* AsCHfV in P$\bar{3}$m1: r²SCAN unscreened plasma energy of free electrons 3.21 eV, lowest plasmon 21.27 eV, plasmonic quality −ε1/ε2 at 633 nm 0.02, sunlight absorbed by an opaque piece 45 %, daylight through a 10 nm film 27 %, width of hyperbolic range 0.00 eV
* CaInSe2 in P4/mmm: PET-OMAD-S (machine-learned potential) elastic constant C44 13.32 GPa, Poisson's ratio (Hill average) 0.308, longitudinal speed of sound in a polycrystal 3.898 km/s, transverse speed of sound in a polycrystal 2.051 km/s, elastic Debye temperature 233.4 K
* TiN(001) on ZnO(10−10) (wurtzite structure): r2SCAN+rVV10 (remark: this method failed a lab check: a work of adhesion's change between two substrates) work of separation 1.33 J/m², work of adhesion (at most twice the metal's surface energy) 1.33 J/m², contact angle 105 degrees
* Sr3Au4Sn2 in C2/m: r²SCAN plasma frequency 3.59 eV, rms Fermi velocity 5.31 ×10⁵ m/s, resistivity times mean free path 21.7 ×10⁻¹⁶ Ω m², lowest plasma frequency 2.42 eV, highest plasma frequency 4.83 eV, resistivity times mean free path along best axis 11.8 ×10⁻¹⁶ Ω m²
* Cs$_2$F$_6$Sn in Fm$\bar{3}$m, constrained to the Cs$_2$GeF$_6$ lattice: PBEsol static dielectric constant 5.7
* La$_4$N$_2$S$_3$ in C2/m, mobile electrons: HSE06 + spin-orbit coupling highest power factor over relaxation time (300 K) 8.2 ×10¹⁰ W/(m K² s), highest power factor over relaxation time (600 K) 17 ×10¹⁰ W/(m K² s), highest power factor over relaxation time (900 K) 24 ×10¹⁰ W/(m K² s)
* a-Si$_{40}$N$_{40}$O$_{20}$, interstitial H atom, mean of the individual site values, E$_F$ at the valence band top, Δμ = 0 relative to the H$_2$ molecule: HSE06 (remark: this method failed its lab check in oxides; a learned potential made the glass; the carrier often lies away from the defect) formation energy (charge 0) 1.12 eV
* CuAl$_2$(101) (I4/mcm) grown on Cu$_2$CdSnTe$_4$(103) (I$\bar{4}$2m): r2SCAN+rVV10 shortest distance across 2.50 Å, interface dipole -0.05 eV
* Ag$_3$Ga$_2$InSe$_6$ in I$\bar{4}$, p-type transport: r2SCAN + spin-orbit coupling (remark: The undoped crystal's own electrons and holes change the coefficient by 10 μV/K or more up to 10¹⁹ per cm³ at 900 K, and the second set's often at heavier doping and lower temperature too. Those values, of which some even have their sign reversed, hang on the gap, and on giving electrons and holes the same relaxation time. r2SCAN usually makes a gap too narrow. HSE06 gives these bands a gap of 1.21 eV) highest power factor over relaxation time (with a coefficient of at least 100 microvolt per K, 300 K) 5.5 ×10¹⁰ W/(m K² s)
* BaLi$_2$O$_4$Ti in I$\bar{4}$2m: HSE06 lowest optical phonon at the zone centre (negative if imaginary) 139.7 cm⁻¹
* NbPd$_2$Te$_3$ in P2$_1$/m: r2SCAN+rVV10 plasma frequency 2.31 eV, rms Fermi velocity 3.17 ×10⁵ m/s, resistivity times mean free path 32.9 ×10⁻¹⁶ Ω m², lowest plasma frequency 1.12 eV, highest plasma frequency 3.30 eV, resistivity times mean free path along best axis 17.6 ×10⁻¹⁶ Ω m²
* GeScSm in I4/mmm: r²SCAN site moments without 4f moments (Sm) 0.24 μB, site moments without 4f moments (Sc) 0.26 μB, site moments without 4f moments (Ge) -0.06 μB